Simulation summary

[PBEsol] orthorhombic ordered Sn0.75Si0.25O2 (Cmmm, No. 65): cell volume = 263.8 Å³, number of atoms in the cell = 24, volume per atom = 10.99 Å³
[r²SCAN] IrCo5Al6 (Cmmm): unit cell volume (24 atoms) = 280.3 Å³, volume per atom = 11.68 Å³
[r²SCAN] Co5Os11 (P4/mmm): volume of the unit cell = 207.2 Å³, number of atoms in the cell = 16, volume per atom = 12.95 Å³
[optB88-vdW+U] trigonal ordered Cd0.25Zn0.75S0.75Se0.25 (P3m1, No. 156): conventional cell volume (8 atoms) = 173.4 Å³